Calculated properties

WMnPd14 [P4/mmm, #123] by r2SCAN+rVV10 -> density of states within about 0.4 eV of the Fermi level 0.956 states/eV per atom, spin polarisation near the Fermi level -2.66 %, largest spin moment on one atom 4.214 μB
Be3HgZn3Se7 [R3m, #160] by SevenNet-0 (machine-learned potential) -> shear modulus (Hill average) 26.40 GPa, Young's modulus (Hill average) 69.79 GPa, elastic constant C11 101.9 GPa, elastic constant C12 47.21 GPa, elastic constant C13 42.31 GPa, elastic constant C33 119.7 GPa
K3ReO2(CN)4 [P-1, #2] by r²SCAN -> electrons per atom (filled shells, K 3p) 6.0, band centre from the valence band top (filled shells, K 3p) -12.00 eV, electrons per atom (filled shells, Re 5d) 4.9, band centre from the valence band top (filled shells, Re 5d) -3.55 eV, electrons per atom (filled shells, C 2p) 2.5, band centre from the valence band top (filled shells, C 2p) -3.45 eV
ScInSb2Te6 [R3m] by r2SCAN+rVV10 -> formation energy -0.50 eV per atom